CsAlAs2O7 in #14, gap: G0W0 by the Bethe-Salpeter equation (on r2SCAN's bands, from G0W0's gap) -> computed lowest dipole-allowed excitonic transition energy (using the G_0W_0 gap) 6.23 eV
AgIr3 in #221 by TPSS -> average volume per atom 14.9 Å³ per atom